First-principles data

Compound	Space group	Functional	Result
Sn$_5$S$_3$Se$_2$	No. 44	MACE-MPA-0 (machine-learned potential)	conventional cell volume 550.9 Å³; number of atoms in the cell 20; volume per atom 27.55 Å³
NaLaTaVO6	Pc	r2SCAN+U	unit cell volume (20 atoms) 240.8 Å³
NbLiCu4	F-43m	HSE06	cell volume V (24 atoms) 322.2 Å³
BeBr$_2$	No. 72	rVV10	unit-cell volume (12 atoms) 315.2 Å³
Ba$_2$Pd$_2$Al	No. 43	rev-vdW-DF2	cell volume V 1089 Å³; number of formula units Z 8
PdNiGe$_2$	No. 11	HSE06	cell volume V 117.0 Å³; number of formula units Z 2; volume per atom 14.62 Å³
SrTiO$_3$	No. 148	vdW-DF-cx	cell volume V (hexagonal axes) 396.1 Å³; number of formula units Z 6
LiSeO$_3$F	No. 12	r2SCAN+D3(BJ)	conventional cell volume 322.1 Å³; number of formula units Z 4
KLuS$_2$	No. 166	PBE	unit cell volume (hexagonal axes) 300.7 Å³; number of atoms in the cell 12
BiSbTe$_3$	No. 160	r2SCAN+D4	unit cell volume (hexagonal axes) 514.2 Å³; number of atoms in the cell 15
CaSe$_2$	No. 58	LDA	volume of the conventional unit cell 163.0 Å³; number of formula units Z 2; volume per atom 27.17 Å³
Fe$_5$O$_8$	No. 5	r2SCAN	unit cell volume 277.2 Å³; number of atoms in the cell 26
Mo3Si2	P4/mbm	r2SCAN	cell volume V (10 atoms) 142.3 Å³
WMoO$_6$	No. 25	PET-OMAD-S (machine-learned potential)	unit cell volume (8 atoms) 111.8 Å³
NbB$_4$	No. 12	HSE06	unit cell volume 89.91 Å³; number of formula units Z 2
Sb$_4$AsPS$_4$	No. 8	HSE06+D3(BJ)	cell volume V 440.8 Å³; number of formula units Z 2